Simulation summary

AgAl3Ni (space group P3m1, trigonal) by r²SCAN => volume of the unit cell (5 atoms) 76.90 Å³
YGa2 (space group P6/mmm) by r2SCANh => volume of the unit cell (Z = 1) 62.46 Å³, volume per atom 20.82 Å³
B3 BeTe by SCAN => volume of the unit cell (Z = 4) 179.1 Å³
Pb9SiSn2 (space group P3m1, trigonal) by r²SCAN => volume of the unit cell (12 atoms) 466.5 Å³, volume per atom 38.87 Å³
GeRh4Sc3 (space group P4/mmm, tetragonal) by r²SCAN => volume of the unit cell (Z = 1) 125.4 Å³
Ag3S2Se2V (space group Cmm2, orthorhombic) by SevenNet-0 (machine-learned potential) => volume of the unit cell 456.3 Å³, number of atoms in the cell 16
HfZrTi4N6 (space group Pm) by GGA-PBEsol => volume of the unit cell (Z = 1) 121.7 Å³
C3Ta2Zr (space group C2/c, monoclinic) by GGA-PBEsol => volume of the unit cell (Z = 4) 274.8 Å³
IrPt5 (space group P4/mmm, tetragonal) by HSE => volume of the unit cell 89.71 Å³, number of formula units Z 1
Cu3Ho3Sb4 (space group I-43d, cubic) by r²SCAN => volume of the unit cell 860.4 Å³, number of atoms in the cell 40
CdPbHg4Se2Te4 (space group C2) by MACE-MPA-0+D3(BJ) (machine-learned potential) (remark: doubtful: it relaxed to a cell whose proportions differ from the given one's by over 8%) => volume of the unit cell (Z = 2) 718.0 Å³, volume per atom 29.92 Å³
O6ReU (space group Pnma, orthorhombic) by r²SCAN => volume of the unit cell 484.8 Å³, number of atoms in the cell 32
RhCu (space group I41/amd) by BLYP => volume of the unit cell (Z = 4) 111.0 Å³
Al2BiO6Ti (space group R3, rhombohedral) by MACE-MPA-0 (machine-learned potential) => volume of the unit cell (hexagonal axes, 30 atoms) 321.5 Å³, volume per atom 10.72 Å³
InPd4 (space group C2/m, monoclinic) by r²SCAN => volume of the unit cell 158.9 Å³, number of atoms in the cell 10, volume per atom 15.89 Å³
CSnZr2 MAX phase (space group P63/mmc, hexagonal) by optB86b-vdW => volume of the unit cell (8 atoms) 143.0 Å³